Calculated properties

NaEu2Se3 [Immm] by r2SCAN+rVV10 -> europium 5d density of states at the Fermi energy per eV per europium atom 0.060, europium 4f density of states at the Fermi energy per eV per europium atom 3.11, selenium 4p density of states at the Fermi energy per eV per selenium atom 0.20
Ba3FeS5 [Pnma] by r2SCAN+rVV10 -> number of electrons in occupied 5p states per Ba atom 6.0, EF-referenced center of mass of the occupied Ba 5p partial DOS -12.25 eV, number of electrons in occupied 3d states per Fe atom 6.3, EF-referenced center of mass of the occupied Fe 3d partial DOS -3.90 eV, number of electrons in occupied 3p states per S atom 5.1, EF-referenced center of mass of the occupied S 3p partial DOS -2.04 eV
Zr2Fe2Co15 [R-3m] by r2SCAN + spin-orbit coupling -> m_orb(Zr) for M ∥ a -0.020 Bohr magnetons
Ca2YIn9 [P4/mmm] by r²SCAN -> optical absorption per unit volume of a small spherical particle in water between 400 and 700 nm 12 μm²/μm³, optical absorption per unit volume of a small spherical particle in water between 700 and 1350 nm 2.3 μm²/μm³